First-principles data

Y2Ru2O7 in Fd-3m by r2SCAN => direction-averaged coefficient of linear thermal expansion (CLTE) at 300 K 7.6 ×10⁻⁶ K⁻¹, mean α_L (300–1000 K) 8.9 ×10⁻⁶ K⁻¹, α_L (full QHA, 300 K) 7.9 ×10⁻⁶ K⁻¹, average Gruneisen parameter at 300 K 1.71, isochoric temperature derivative of pressure at 300 K 4.6 MPa/K, zero-point lattice expansion ΔV/V 0.67 % of volume